| formula | symmetry | functional | 450 nm reflectance [%] | 550 nm reflectance [%] | 633 nm reflectance [%] | 650 nm reflectance [%] |
|---|---|---|---|---|---|---|
| Mg2ScTa3N6 | C2/m | r2SCAN | 24 | 48 | 56 | 57 |